r2SCAN gives ZrPd<sub>2</sub>Zn in #59 an energy above hull of 0.0 meV/atom, a cohesive energy of 4.54 eV/atom, a states at Fermi level of 0.50 per eV per atom, an unenhanced Sommerfeld coefficient of 4.72 mJ/(mol K²) and a density of 9.55 g/cm³. r2SCAN predicts that Remeika phase Sm<sub>3</sub>Ir<sub>4</sub>Sn<sub>13</sub> (remark: 4f levels left out) has an energy above hull of 0.0 meV/atom, a states at Fermi level of 0.34 per eV per atom, an unenhanced Sommerfeld coefficient of 16.0 mJ/(mol K²), a density of 9.97 g/cm³ and a formation energy with spin-orbit coupling of -0.509 eV/atom.